Computed values

Compound & Symmetry & Theory & Remark & Result \\
\hline
MgCrF$_6$ & R$\bar{3}$ & r2SCAN+U & - & band gap pressure coefficient 0.8 meV/GPa; computed hydrostatic deformation potential of the gap (dE_g/dlnV) -0.02 eV; computed logarithmic volume derivative of the minimum direct bandgap 0.43 eV; logarithmic volume derivative of the magnetic moment 0.00; bulk modulus 24.1 GPa \\
TmAgP$_2$Se$_6$ & P$\bar{3}$1c & r2SCAN+rVV10 & 4f levels left out & band gap pressure coefficient -74.2 meV/GPa; computed hydrostatic deformation potential of the gap (dE_g/dlnV) 1.76 eV; computed logarithmic volume derivative of the minimum direct bandgap 1.20 eV; bulk modulus 23.8 GPa \\